r2SCAN predicts that Au2Ca3Mg (Immm, orthorhombic) has an unscreened Drude plasma frequency ħω_p of 3.86 eV, a lowest bare plasma energy over all polarisations of 2.51 eV, a lowest plasmon frequency of 3.71 eV, a width of the transparent window on the high-energy side of the plasmon of 0.00 eV, a −ε′/ε″ (633 nm) of 0.75 and a solar-weighted absorptance of an optically thick sample of 30 %.

r2SCAN predicts that Mg2NiPd (P4/mmm, tetragonal) has an unscreened Drude plasma frequency ħω_p of 6.28 eV, a lowest bare plasma energy over all polarisations of 6.23 eV, a lowest plasmon frequency of 14.29 eV, a −ε′/ε″ (633 nm) of 0.60, a solar-weighted absorptance of an optically thick sample of 31 % and a visible transmittance T_vis at a film thickness of 10 nm of 34 %.

r2SCAN predicts that Al4Ca3Cu (Pmmn, orthorhombic) has an unscreened Drude plasma frequency ħω_p of 3.10 eV, a lowest bare plasma energy over all polarisations of 0.98 eV, a lowest plasmon frequency of 12.00 eV, a −ε′/ε″ (633 nm) of 0.21, a solar-weighted absorptance of an optically thick sample of 42 % and a visible transmittance T_vis at a film thickness of 10 nm of 27 %.

r2SCAN gives Mg5Zn3 (Cmmm) an unscreened Drude plasma frequency ħω_p of 7.45 eV, a lowest bare plasma energy over all polarisations of 7.36 eV, a lowest plasmon frequency of 11.64 eV, a −ε′/ε″ (633 nm) of 1.8, a solar-weighted absorptance of an optically thick sample of 14 % and a visible transmittance T_vis at a film thickness of 10 nm of 17 %.

r2SCAN gives Hf2Al4C5 (R-3m) an unscreened Drude plasma frequency ħω_p of 2.35 eV, a lowest bare plasma energy over all polarisations of 1.08 eV, a lowest plasmon frequency of 20.31 eV, a solar-weighted absorptance of an optically thick sample of 65 %, a visible transmittance T_vis at a film thickness of 10 nm of 38 % and a width of the photon-energy range with hyperbolic dispersion of 0.01 eV.

r2SCAN gives KIn4 (I4/mmm) an unscreened Drude plasma frequency ħω_p of 4.67 eV, a lowest bare plasma energy over all polarisations of 2.70 eV, a lowest plasmon frequency of 10.50 eV, a −ε′/ε″ (633 nm) of 0.01, a solar-weighted absorptance of an optically thick sample of 38 % and a visible transmittance T_vis at a film thickness of 10 nm of 20 %.

r2SCAN predicts that TaRh2Pd (P4/mmm) has an unscreened Drude plasma frequency ħω_p of 4.66 eV, a lowest bare plasma energy over all polarisations of 4.45 eV, a lowest plasmon frequency of 9.79 eV, a solar-weighted absorptance of an optically thick sample of 40 %, a visible transmittance T_vis at a film thickness of 10 nm of 10 % and a width of the photon-energy range with hyperbolic dispersion of 0.00 eV.

r2SCAN predicts that Ag4AuF (P4/mmm, tetragonal) has an unscreened Drude plasma frequency ħω_p of 6.29 eV, a lowest bare plasma energy over all polarisations of 2.78 eV, a −ε′/ε″ (633 nm) of 0.56, a solar-weighted absorptance of an optically thick sample of 29 % and a width of the photon-energy range with hyperbolic dispersion of 0.55 eV.

r2SCAN gives Al6La5Y (Immm, orthorhombic) an unscreened Drude plasma frequency ħω_p of 2.87 eV, a lowest bare plasma energy over all polarisations of 2.67 eV, a lowest plasmon frequency of 12.21 eV, a −ε′/ε″ (633 nm) of 0.21, a solar-weighted absorptance of an optically thick sample of 38 % and a visible transmittance T_vis at a film thickness of 10 nm of 18 %.

r2SCAN gives La2MgOSc (P4/mmm, tetragonal) an unscreened Drude plasma frequency ħω_p of 3.06 eV, a lowest bare plasma energy over all polarisations of 2.97 eV, a −ε′/ε″ (633 nm) of 0.19, a solar-weighted absorptance of an optically thick sample of 43 % and a visible transmittance T_vis at a film thickness of 10 nm of 27 %.

r2SCAN gives PdPtTi6 (Pm-3, cubic) an unscreened Drude plasma frequency ħω_p of 3.11 eV, a lowest bare plasma energy over all polarisations of 3.03 eV, a lowest plasmon frequency of 13.41 eV, a −ε′/ε″ (633 nm) of 0.49, a solar-weighted absorptance of an optically thick sample of 36 % and a visible transmittance T_vis at a film thickness of 10 nm of 23 %.

r2SCAN predicts that Sr3Ni4Sb4 (I-43m) has an unscreened Drude plasma frequency ħω_p of 2.67 eV, a lowest plasmon frequency of 14.03 eV, a solar-weighted absorptance of an optically thick sample of 52 %, a visible transmittance T_vis at a film thickness of 10 nm of 38 % and an average interband ε₂ between 800 and 2500 nm of 26.

r2SCAN predicts that SrPdGaSi2 (I-4m2) has an unscreened Drude plasma frequency ħω_p of 4.53 eV, a lowest bare plasma energy over all polarisations of 3.64 eV, a lowest plasmon frequency of 14.51 eV, a solar-weighted absorptance of an optically thick sample of 47 %, a visible transmittance T_vis at a film thickness of 10 nm of 25 % and a width of the photon-energy range with hyperbolic dispersion of 0.00 eV.

r2SCAN predicts that HfZrAu2Ga2 (P-6m2) has an unscreened Drude plasma frequency ħω_p of 2.24 eV, a lowest bare plasma energy over all polarisations of 1.90 eV, a lowest plasmon frequency of 14.05 eV, a solar-weighted absorptance of an optically thick sample of 48 %, a visible transmittance T_vis at a film thickness of 10 nm of 17 % and a width of the photon-energy range with hyperbolic dispersion of 0.00 eV.

r2SCAN gives IrPd2Zn8 (Immm) an unscreened Drude plasma frequency ħω_p of 5.55 eV, a lowest bare plasma energy over all polarisations of 4.54 eV, a lowest plasmon frequency of 13.68 eV, a −ε′/ε″ (633 nm) of 0.21, a solar-weighted absorptance of an optically thick sample of 38 % and a visible transmittance T_vis at a film thickness of 10 nm of 28 %.

r2SCAN gives NiRhSn4 (I4/mcm, tetragonal) an unscreened Drude plasma frequency ħω_p of 4.30 eV, a lowest bare plasma energy over all polarisations of 3.98 eV, a lowest plasmon frequency of 14.82 eV, a solar-weighted absorptance of an optically thick sample of 41 %, a visible transmittance T_vis at a film thickness of 10 nm of 21 % and a width of the photon-energy range with hyperbolic dispersion of 0.00 eV.

r2SCAN+rVV10 gives Ag2Br7Rb3 (I4/mmm, tetragonal) an unscreened Drude plasma frequency ħω_p of 2.39 eV, a lowest bare plasma energy over all polarisations of 0.29 eV, a lowest plasmon frequency of 1.69 eV, a width of the transparent window on the high-energy side of the plasmon of 0.00 eV, a solar-weighted absorptance of an optically thick sample of 66 % and a visible transmittance T_vis at a film thickness of 10 nm of 91 %.

r2SCAN gives Mg6PtZn (I4/mmm, tetragonal) an unscreened Drude plasma frequency ħω_p of 6.61 eV, a lowest bare plasma energy over all polarisations of 5.64 eV, a lowest plasmon frequency of 11.84 eV, a −ε′/ε″ (633 nm) of 1.5, a solar-weighted absorptance of an optically thick sample of 19 % and a visible transmittance T_vis at a film thickness of 10 nm of 22 %.

r2SCAN predicts that Ge2LaNb2 (I4/mmm, tetragonal) has an unscreened Drude plasma frequency ħω_p of 3.59 eV, a lowest bare plasma energy over all polarisations of 1.93 eV, a lowest plasmon frequency of 16.02 eV, a solar-weighted absorptance of an optically thick sample of 47 %, a visible transmittance T_vis at a film thickness of 10 nm of 21 % and a width of the photon-energy range with hyperbolic dispersion of 0.23 eV.

r2SCAN predicts that Ta13Nb3 (Amm2) has an unscreened Drude plasma frequency ħω_p of 8.08 eV, a lowest bare plasma energy over all polarisations of 8.03 eV, a lowest plasmon frequency of 21.64 eV, a −ε′/ε″ (633 nm) of 0.54, a solar-weighted absorptance of an optically thick sample of 32 % and a visible transmittance T_vis at a film thickness of 10 nm of 42 %.

r2SCAN predicts that BiO2 (I41/amd) has an unscreened Drude plasma frequency ħω_p of 3.07 eV, a lowest bare plasma energy over all polarisations of 2.15 eV, a lowest plasmon frequency of 1.71 eV, a width of the transparent window on the high-energy side of the plasmon of 0.67 eV, a solar-weighted absorptance of an optically thick sample of 66 % and a visible transmittance T_vis at a film thickness of 10 nm of 92 %.

r2SCAN gives Au3PdSc4 (Pmmm, orthorhombic) an unscreened Drude plasma frequency ħω_p of 5.55 eV, a lowest bare plasma energy over all polarisations of 5.41 eV, a lowest plasmon frequency of 11.87 eV, a −ε′/ε″ (633 nm) of 0.75, a solar-weighted absorptance of an optically thick sample of 39 % and a visible transmittance T_vis at a film thickness of 10 nm of 63 %.

r2SCAN gives MgMnPt2 (I4/mmm, tetragonal) an unscreened Drude plasma frequency ħω_p of 4.39 eV, a lowest bare plasma energy over all polarisations of 3.98 eV, a lowest plasmon frequency of 16.12 eV, a −ε′/ε″ (633 nm) of 0.23, a solar-weighted absorptance of an optically thick sample of 36 % and a visible transmittance T_vis at a film thickness of 10 nm of 20 %.

r2SCAN predicts that Ta4W (I4/m, tetragonal) has an unscreened Drude plasma frequency ħω_p of 6.54 eV, a lowest bare plasma energy over all polarisations of 6.02 eV, a solar-weighted absorptance of an optically thick sample of 36 %, a visible transmittance T_vis at a film thickness of 10 nm of 30 % and an average interband ε₂ between 800 and 2500 nm of 33.